First-principles data

[DFT (r2SCAN)] tetragonal Fe8Mn [I4/mmm]: energy above hull = 47 meV/atom, cohesive energy = 4.46 eV/atom, states at Fermi level = 0.70 per eV per atom, unenhanced Sommerfeld coefficient = 14.94 mJ/(mol K²), density = 7.79 g/cm³